DFT results

| Compound | Space group | Theory | Conventional cell volume [Å³] | Number of formula units Z |
|---|---|---|---|---|
| orthorhombic HfTiC2 | Pmmn | PET-OMAD-S (machine-learned potential) | 88.97 | 2 |
| Ag2TeI6 | P-31m | optB88-vdW | 327.0 | 1 |